First-principles data

At the DFT (r2SCAN) level, cubic nickel oxide (start: r²SCAN) shows a starting DFT (r2SCAN) gap for G0W0 of 2.32 eV.